First-principles data

| compound | space group | case | theory | remark | result |
|---|---|---|---|---|---|
| m-ZrO2 | - | yttrium–fluorine complex (Y_Zr–F_i) | PBE0 | Y_Zr–F_i can rearrange into a lower defect; F_i can rearrange into a lower defect | association energy (Y_Zr[−] + F_i[−] → (Y_Zr-F_i)[2−], energy cost of separating the pair) 0.21 eV |
| tungstenite (WS2) | P6_3/mmc | tantalum–hydrogen complex (Ta_W–H_i) | r²SCAN | - | association energy (Ta_W[−] + H_i[+] → (Ta_W-H_i)[0], energy cost of separating the pair) 0.79 eV |
| monoclinic HfO2 | - | sulfur–oxygen complex (S_O–O_i) | HSE06 | S_O–O_i(0) has rearranged away from the named sites | association energy (S_O[0] + O_i[0] → (S_O-O_i)[0], energy cost of separating the pair) 1.99 eV |
| θ-Al2O3 | - | nitrogen–vacancy complex (N_O–V_Al) | HSE06 | N_O–v_Al(+4) may not be converged; N_O–v_Al can rearrange into a lower defect; v_Al(+2) can rearrange into a lower defect; the host may rearrange around v_Al(+2) | association energy (Fermi energy at the valence band edge, energy cost of separating the pair) 6.34 eV |
| wurtzite GaN | P63mc | Be on Ga's site next to Ca on Ga's site | r²SCAN | - | association energy (Be_Ga[−] + Ca_Ga[0] → (Be_Ga-Ca_Ga)[−], energy cost of separating the pair) 0.44 eV; association energy (Be_Ga[−] + Ca_Ga[−] → (Be_Ga-Ca_Ga)[2−], energy cost of separating the pair) -0.34 eV |
| wurtzite ZnO | P6_3mc | sulfur–silicon complex (S_O–Si_Zn) | HSE06 | - | association energy (S_O[0] + Si_Zn[2+] → (S_O-Si_Zn)[2+], energy cost of separating the pair) -0.64 eV |
| HfZrO4 | Pc | La on Hf's site next to Sc on Hf's site, an ordered alloy | r²SCAN | the host may rearrange around La_Hf–Sc_Hf(+2); the host may rearrange around La_Hf(+1); the host may rearrange around Sc_Hf(+1) | association energy (La_Hf[+] + Sc_Hf[+] → (La_Hf-Sc_Hf)[2+], energy cost of separating the pair) 0.58 eV |
| β-Si3N4 | P6_3/m | vacancy–oxygen complex (V_Si–O_i) | PBE0 | v_Si–O_i(0) can rearrange into a lower defect; v_Si–O_i can rearrange into a lower defect; v_Si can rearrange into a lower defect | association energy (V_Si[0] + O_i[0] → (V_Si-O_i)[0], energy cost of separating the pair) 2.57 eV |